Simulation summary

compound & space group & functional & result \\
\hline
SrPbTi$_{2}$O$_{6}$ & P4mm, No. 99 & MACE-MPA-0 (machine-learned potential) & volume of the unit cell (Z = 1) 127.4 Å³ \\
Ce$_{2}$N$_{2}$Se & P-3m1, No. 164 & PET-OMat-S+D3(BJ) (machine-learned potential) & cell volume V 91.34 Å³; number of formula units Z 1; volume per atom 18.27 Å³ \\
YMoN$_{3}$ & C2/c, No. 15 & r2SCAN meta-GGA & unit cell volume 596.0 Å³; number of atoms in the cell 40; volume per atom 14.90 Å³ \\
LiLaS$_{2}$ & P-3m1, No. 164 & r2SCAN meta-GGA & unit cell volume 95.58 Å³; number of formula units Z 1; volume per atom 23.89 Å³ \\
InAl$_{2}$Sb$_{2}$As & Imm2, No. 44 & RPBE & unit-cell volume (Z = 2) 369.9 Å³; volume per atom 30.82 Å³ \\
SrCd$_{2}$Sn$_{2}$ & P2$_{1}$/m, No. 11 & HSE06 hybrid DFT & cell volume V (Z = 2) 284.5 Å³ \\
Sr$_{2}$AgSi$_{2}$ & C2/m, No. 12 & r2SCAN meta-GGA & volume of the unit cell (Z = 4) 521.8 Å³; volume per atom 26.09 Å³ \\
B20 CoGe & - & PET-OMat-S+D3(BJ) (machine-learned potential) & unit cell volume (Z = 4) 96.17 Å³ \\
Cs$_{2}$PtI$_{4}$Cl$_{2}$ & C2/m, No. 12 & r2SCAN meta-GGA & volume of the unit cell (Z = 2) 715.0 Å³ \\
SrZrPt2Zn2 & P-3m1 & DFT-LDA & cell volume V 117.2 Å³; number of formula units Z 1; volume per atom 19.54 Å³ \\
Si & Pm-3m, No. 221 & PET-MAD-S 1.6 (machine-learned potential) & volume of the conventional unit cell 15.72 Å³; number of atoms in the cell 1 \\
Hf$_{7}$SiO$_{16}$ & P1, No. 1 & PBE0 & unit cell volume (Z = 2) 539.5 Å³ \\
VTaNb$_{2}$C$_{4}$ & I-4m2, No. 119 & PET-OMAD-S (machine-learned potential) & volume of the conventional unit cell 168.2 Å³; number of atoms in the cell 16; volume per atom 10.51 Å³ \\
CrMnBi$_{2}$ & Pnnm, No. 58 & DFT (PBEsol) & conventional cell volume (Z = 2) 172.1 Å³ \\
zinc-blende GeC & F-43m, No. 216 & r2SCAN meta-GGA & conventional cell volume (8 atoms) 95.31 Å³; volume per atom 11.91 Å³ \\
Sn4SSeTe2 & C2/m & DFT-LDA & volume of the unit cell 435.8 Å³; number of formula units Z 2 \\